Computed values

We ran DFT (PBE) on UMoB$_4$ [P6/mmm] and found that its magnetic moment per formula unit is 0.00 μB.
We ran r2SCAN+rVV10 on LiTl$_2$VBr$_6$ [C2/m] and found that its total spin moment per formula unit is 0.00 μB.
When NiFe [R$\bar{3}$m] is calculated with WC, the net magnetic moment is 3.16 μB/formula unit.
We ran AM05 on Sc$_2$ZrTiAu$_8$ [I4/mmm] (remark: another spin order may be lower) and found that its magnetic moment is 0.54 μB/formula unit.